Calculated properties

r²SCAN gives double perovskite Ca2FeWO6 [P21/c] a volume of the conventional unit cell of 232.4 Å³, a number of atoms in the cell of 20 and a volume per atom of 11.62 Å³. MACE-MPA-0 (machine-learned potential) gives CrO6Sn2 [P42/mnm] a volume of the unit cell (Z = 2) of 209.9 Å³ and a volume per atom of 11.66 Å³. r²SCAN gives HfZrO4 (hafnium zirconate) [P-4m2] a conventional cell volume of 66.90 Å³ and a number of atoms in the cell of 6. r²SCAN gives Co4LaSn2Y2 [C2/m] a cell volume (18 atoms) of 369.9 Å³. r²SCAN gives CsZr2As2N [I4/mmm] a volume of the conventional unit cell of 307.4 Å³ and a number of formula units Z of 2. r²SCAN gives Ce2Y2UO10 [R-3m] a unit cell volume (hexagonal axes, 45 atoms) of 586.8 Å³. r²SCAN predicts that Mg2ZrNbN4 [P2/m] has a unit cell volume (8 atoms) of 87.36 Å³. r²SCAN predicts that CGe2Si3Sn2 [Amm2] has a unit cell volume of 343.9 Å³, a number of atoms in the cell of 16 and a volume per atom of 21.50 Å³. r2SCAN+U gives rutile cobalt difluoride a unit cell volume (Z = 2) of 70.20 Å³ and a volume per atom of 11.70 Å³. GGA-PBEsol gives Rb2K2SeS [Pmn21] a unit cell volume (12 atoms) of 399.4 Å³ and a volume per atom of 33.28 Å³. PET-MAD-S 1.6 (machine-learned potential) predicts that N4Nb3Ru [P-3m1] has a volume of the unit cell (Z = 1) of 84.75 Å³. r2SCAN+rVV10 predicts that Pd2S [I41/amd] has a volume of the conventional unit cell (Z = 4) of 197.9 Å³. r2SCAN+rVV10 gives La4STe3 [R-3m] a volume of the unit cell (hexagonal axes) of 755.3 Å³, a number of formula units Z of 3 and a volume per atom of 31.47 Å³. SevenNet-0 (machine-learned potential) predicts that CHf2O [P-3m1] has a volume of the conventional unit cell (Z = 1) of 49.15 Å³. r²SCAN predicts that MoPt12 [Im-3] has a conventional cell volume (26 atoms) of 411.6 Å³ and a volume per atom of 15.83 Å³. r2SCAN+D4 gives ClIrTe [P-3] a unit cell volume (Z = 6) of 431.8 Å³. MACE-MPA-0 (machine-learned potential) predicts that Nb5W [P4/mmm] has a cell volume V of 107.2 Å³ and a number of formula units Z of 1. HSE predicts that Au4In4LaSc2Y [C2/m] has a conventional cell volume (Z = 2) of 547.5 Å³ and a volume per atom of 22.81 Å³. GGA-PBEsol gives CuInS4Sb [Imma] a conventional cell volume (28 atoms) of 582.6 Å³. r²SCAN gives Ni12AlSb3 [P4/mmm] a cell volume V of 194.4 Å³ and a number of atoms in the cell of 16. EAM (force field) gives Al2Co3Mo [P4/mmm] (remark: doubtful: it relaxed to a cell whose proportions differ from the given one's by over 8%) a unit cell volume of 82.86 Å³ and a number of formula units Z of 1. r2SCAN+rVV10 gives Ba2MnInSe5 [Cmc21] a cell volume V (Z = 4) of 1019 Å³ and a volume per atom of 28.31 Å³. LDA predicts that IrRu [Pm-3m] (remark: doubtful) has a cell volume V (Z = 1) of 28.00 Å³. rSCAN predicts that half-Heusler GeHfPt has a conventional cell volume of 230.2 Å³ and a number of formula units Z of 4.